DFT results

r²SCAN+rVV10 run on trigonal Cl6 Cs2 Pu1 in P-3m1, No. 164 finished: hole effective mass in the ab plane = 3.2 mₑ, hole effective mass along the c axis = 14 mₑ
r²SCAN+rVV10 run on trigonal As2 Cs3 Na2 Rb1 in P3m1, No. 156 finished: hole effective mass in the ab plane = 3.6 mₑ, hole effective mass along the c axis = 5.8 mₑ
r2SCAN run on MgSiO3 in Pna21 finished: effective mass of holes in the a direction = 3.7 mₑ, hole effective mass along the c axis = 6.8 mₑ, hole effective mass along [010] = 15 mₑ
r²SCAN+rVV10 run on monoclinic Ba3 O1 Se2 in C2/c, No. 15 finished: effective mass of holes in the a direction = 1.9 mₑ, hole effective mass along [010] = 6.4 mₑ, mh* (⊥ ab plane) = 11 mₑ